DFT results

rhombohedral bismuth ferrite (space group R3c, No. 161) by DFT (HSE06) -> bandgap of the HSE06 calculation used as input to G0W0 3.39 eV